In experiments on NbLa3O7 (phase not stated), the band gap is 3.9 eV (powder). HSE06 hybrid DFT predicts that weberite-type NbLa$_3$O$_7$ (No. 62) has a theoretical band gap of 4.5 eV. GGA-PBEsol gives In$_7$Te$_{10}$ (No. 155) (at 6 GPa) an electron effective mass of 0.33 m_e. r²SCAN+rVV10 predicts that the (100) face of C$_{14}$H$_9$CuNO$_5$ (No. 4) (outermost layer H (out of C$_3$H$_3$), subsurface H (out of CH), 2 C (out of C$_3$H$_2$), H, CH$_2$ (out of C$_3$H$_2$), N, C, C (out of CH), C$_3$H$_2$ (out of C$_3$H$_3$) and C, from the bulk band edges) has a surface ionization energy of 4.4 eV. r2SCAN meta-GGA predicts that MgRh4CuGa2 (P4/mmm) has an interband ε2 (3 eV) of 12 and an interband ε2 (5 eV) of 4.8.